germanium carbide in P-6m2, No. 187 was studied in LDA (remark: doubtful: it includes the strain energy of another functional's geometry), where its energy relative to the R3m structure equals 1173 meV/atom.